Computed values

BaAg2GeS4 (I-42m) / r2SCAN / E_hull: 0.0 meV/atom / E_coh per atom: 3.87 eV atom⁻¹ / density ρ: 4.85 g/cm³; vs lab value: density = 4.93 g/cm³ (tetragonal, calculated from X-ray cell)
trigonal Rb2Hf(PO4)2 (P-3) / r2SCAN / E_hull: 0.0 meV/atom / E_coh per atom: 5.71 eV atom⁻¹ / density ρ: 4.03 g/cm³ / ΔHf (incl. SOC): -2.835 eV atom⁻¹
tetragonal CsSn2Cl5 (I4/mcm) / r2SCAN+rVV10 / E_hull: 0.0 meV/atom / E_coh per atom: 3.33 eV atom⁻¹ / density ρ: 3.78 g/cm³ / ΔHf (incl. SOC): -1.539 eV atom⁻¹
monoclinic ZnScVO4 (C2/m) / r2SCAN+U / E_hull: 30 meV/atom / density ρ: 4.76 g/cm³
Ba2CaUO6 (P21/c) / r2SCAN / E_hull: 0.0 meV/atom / E_coh per atom: 6.26 eV atom⁻¹ / density ρ: 6.58 g/cm³ / ΔHf (incl. SOC): -3.422 eV atom⁻¹; vs lab value: Ba2CaUO6 (perovskite type): formation enthalpy = -3295.8 kJ/mol (298.15 K, solution calorimetry)
orthorhombic FrZnNiF6 (Imma) / r2SCAN+U / E_hull: 1 meV/atom / density ρ: 5.65 g/cm³ / ΔHf (incl. SOC): -2.445 eV atom⁻¹
Tb-AV-22 (K3TbSi3O8(OH)2) / r2SCAN (remark: 4f levels left out) / E_hull: 0.0 meV/atom / density ρ: 3.30 g/cm³
triclinic C10H8O2 (P-1) / r2SCAN+rVV10 / E_hull: 319 meV/atom / E_coh per atom: 5.14 eV atom⁻¹ / density ρ: 1.56 g/cm³